glassy Al<sub>0.57</sub>Si<sub>0.35</sub>Ti<sub>0.08</sub>O<sub>1.715</sub> by hybrid DFT (HSE06) (remark: a learned potential made the glass) -> calculated bandgap with tail states 4.810 eV
glassy Si<sub>0.79</sub>Mg<sub>0.21</sub>O<sub>x</sub>N<sub>y</sub> (N/(N+O) = 0.08) by DFT (r2SCAN) (remark: a learned potential made the glass) -> calculated bandgap with tail states 4.014 eV
glassy Si<sub>0.54</sub>Sr<sub>0.37</sub>Y<sub>0.09</sub>O<sub>x</sub>N<sub>y</sub> (N/(N+O) = 0.39) by hybrid DFT (HSE06) (remark: a learned potential made the glass) -> calculated bandgap with tail states 3.862 eV
glassy Mg<sub>0.61</sub>Si<sub>0.39</sub>O<sub>1.39</sub> by hybrid DFT (HSE06) (remark: a learned potential made the glass) -> calculated bandgap with tail states 5.237 eV
glassy Mg<sub>0.4</sub>Si<sub>0.36</sub>La<sub>0.24</sub>O<sub>x</sub>N<sub>y</sub> (N/(N+O) = 0.26) by hybrid DFT (HSE06) (remark: a learned potential made the glass) -> calculated bandgap with tail states 3.923 eV